DFT results

formula, space group, functional, result
Ba2ZnO3, Immm, rigid-ion Morse (force field), unit cell volume 199.2 Å³; number of formula units Z 2
Mg4Ag3Tl, P4/mmm, r2SCAN, unit cell volume 155.8 Å³; number of atoms in the cell 8